Computed values

Within rVV10, Y2H2ClI3 (P3m1, No. 156) is found to have a bulk elastic modulus of 30 GPa.